{"compound": "orthorhombic Y3Rh2Ge", "space_group": "Cmcm, orthorhombic", "method": "DFT-r2SCAN", "D_calc [g/cm^3]": 6.93, "formation energy with respect to competing phases [meV per atom]": 80, "cohesive energy [eV atom⁻¹]": 5.38, "density of states at the Fermi energy [per eV per atom]": 0.45}
{"compound": "orthorhombic SrNb2O4", "space_group": "Pbcm, orthorhombic", "system": "T/K = 300", "method": "DFT-r2SCAN", "κ_L ∥ a (within one 100 nm grain) [W m-1 K-1]": 19, "lattice thermal conductivity along the b axis within a single 100 nm grain [W m-1 K-1]": 4.9, "intragranular κ_lat along the c axis (grain size 100 nm) [W m-1 K-1]": 17}
{"compound": "monoclinic Au5Zn", "space_group": "C2/m, monoclinic", "method": "DFT-r2SCAN", "unscreened free-electron (Drude) plasma energy [eV]": 8.09, "smallest principal value of unscreened ħω_p [eV]": 7.70, "localized surface plasmon resonance quality factor −ε_1/ε_2 at 633 nm": 3.9, "solar absorptance of an opaque sample [%]": 20, "luminous transmittance T_lum for a 10 nm thin film [%]": 56, "spectral width of the hyperbolic regime [eV]": 0.00}
{"compound": "tetragonal CuMg2AlSe4", "space_group": "I-42m, tetragonal", "system": "Si_{Al}", "method": "DFT-HSE06", "remark": "further charges may be stable", "E(+/-) - E_VBM [eV]": 2.27, "E_CBM - E(+/-) [eV]": 0.44}
{"compound": "orthorhombic Sc2CoAs", "space_group": "Amm2, orthorhombic", "method": "MACE-MPA-0 (machine-learned potential)", "remark": "without LO-TO splitting", "highest phonon wavenumber at q = 0 (without LO–TO splitting) [1/cm]": 216}
{"compound": "orthorhombic La2Co3", "space_group": "Cmce, orthorhombic", "method": "DFT-r2SCAN", "elastic tensor component C44 [GPa]": 17.9, "elastic tensor component C55 [GPa]": 27.9, "elastic tensor component C66 [GPa]": 1.9}
{"compound": "amorphous Si46N34C20 at 2.736 g/cm³", "method": "r2SCAN+rVV10", "remark": "a learned potential made the glass; the glass is under strong stress; this method failed its lab check; its conductivities tend to be low", "harmonic (Allen-Feldman) thermal conductivity at 600 K [W m-1 K-1]": 1.66}
{"compound": "Sr2MnNbO6", "space_group": "C2/m", "method": "r2SCAN+U shifted to the HSE06 gap", "refractive index at 589 nm for light polarized nearly perpendicular to the ab plane": 2.11, "589 nm refractive index along an indicatrix axis inclined at 9° to a": 2.24, "b-axis refractive index at 589 nm": 2.26}
{"compound": "tetragonal LaNi2P2", "space_group": "I4/mmm, tetragonal", "method": "PBEsol+DMFT at 600 K with a fixed double counting", "share of the density of states projected onto magnetic ions at the poorer gap edge in dynamical mean-field theory (0 if there is no gap or a wide band sets it) [%]": 0.00}
{"compound": "cubic Rb2SeCl6", "space_group": "Fm-3m, cubic", "method": "DFT-PBEsol", "Poisson's ratio (Hill)": 0.265, "polycrystalline longitudinal sound velocity [km s⁻¹]": 2.789, "S-wave velocity of the polycrystalline material [km s⁻¹]": 1.578, "Debye characteristic temperature from elastic data [K]": 173.1}
{"compound": "trigonal SrNiSO6", "space_group": "P312, trigonal", "system": "biaxial ε_∥ = -0.5%, (0001) plane", "method": "DFT-HSE06", "calculated VBM–CBM gap [eV]": 3.13}
{"compound": "tetragonal Y2AuZn3Ga4", "space_group": "P-4m2, tetragonal", "method": "DFT-r2SCAN", "enthalpy of formation [eV atom⁻¹]": -0.54}